crystal, symmetry, system, method, result
Mn2VGa, "Fm-3m, no. 225", "double counting: fixed, bands: r2scan, kelvin: 300", r²SCAN+DMFT at 300 K with a fixed double counting, "smaller of the magnetic-ion shares of the valence and conduction band edge states in DMFT, taken as 0 when no gap exists or a wide band sets it 0.00 %"
GdAuSe2, P-421m, -, HSE, calculated energy band gap 1.10 eV